First-principles data

At the r²SCAN level, KTaN2 [P63/mmc] shows an E_f of -1.02 eV/atom.